DFT results

* Al₅Cu₂Mg (Immm): r²SCAN colour CIELAB (L*) 89, colour CIELAB (a*) 0.00, colour CIELAB (b*) -3, colour CIELAB (C*) 3
* tetragonal CdZnTe₂(112) [zincblende (110)]/tetragonal AgInTe₂(110) junction, fit 2: r2SCAN+rVV10 work of separation 0.76 J/m², shortest distance across 2.63 Å, interface dipole -0.04 eV
* SSc₂Sn (R3m): r²SCAN electrons per atom (filled shells, Sc 3d) 2.0, band centre from the Fermi level (filled shells, Sc 3d) -2.52 eV, electrons per atom (filled shells, Sn 5s) 1.5, band centre from the Fermi level (filled shells, Sn 5s) -7.43 eV, electrons per atom (filled shells, Sn 5p) 2.9, band centre from the Fermi level (filled shells, Sn 5p) -2.50 eV
* molybdenum diselenide (P2₁/m), -3.6% biaxial strain parallel to (001): HSE06+D3(BJ) calculated band gap 0.00 eV; vs expt.: unstrained MoSe2 (2H, P63/mmc): band gap = 1.09 eV (bulk)
* As₇Ni₁₂Tb₂ (P6̄): r²SCAN electrons per atom (filled shells, As 4p) 3.8, band centre from the Fermi level (filled shells, As 4p) -5.02 eV
* barium manganese fluoride (Cmc2₁): HSE06+D3 bulk modulus 58 GPa
* lithium manganese hydroxysulfate (P2₁/c): r2SCAN+U isochoric specific heat at 298 K 0.810 J/(g K)
* Si₀.₈₂Mg₀.₁₈O₁.₄₃₉N₀.₂₅₄ glass: r2SCAN+rVV10 (remark: a learned potential made the glass; the cells have voids) electronic dielectric constant 2.50, static dielectric constant 5.79
* zinc-blende GaAs (F-43m), Si on As's site: a hydrogen-like model (on r2SCAN's band mass) (remark: a hydrogen-like estimate) defect's acceptor level, above the valence-band top 0.03 eV, defect's deepest level, from the nearer band edge 0.03 eV
* SnTaNbS6 (Cm): revTPSS (remark: doubtful: it includes the strain energy of another functional's geometry) energy of formation -0.65 eV/atom
* O₈PaU₂ (Pmma): r²SCAN energy above hull 0.0 meV/atom, cohesive energy 7.17 eV/atom, density 8.13 g/cm³, formation energy with spin-orbit coupling -3.580 eV/atom
* rock salt protactinium nitride: r²SCAN volume 15.1 Å³/atom